DFT results

Within r²SCAN+rVV10, C16H13NO3 in P2_1, no. 4 is found to have a N 2p PDOS per atom integrated over occupied states of 3.7 and a N 2p-band center vs. VBM (occupied states) of -5.52 eV.